Q: What does MACE-MPA-0 (machine-learned potential) give for PrN (Fm-3m)?
A: The cell volume is 141.5 Å³ and the number of formula units Z is 4.

Task: estimate the r2SCAN result for Y6As2PSe3 (C2/m).
Answer: cell volume 577.9 Å³, number of formula units Z 2 and volume per atom 24.08 Å³

Q: What does PET-OMat-S (machine-learned potential) give for ordered TiGe0.25Si1.75 (C2)?
A: The cell volume (24 atoms) is 345.4 Å³.

Task: estimate the HSE06 result for CaZnSi (C2/m).
Answer: cell volume (Z = 4) 239.9 Å³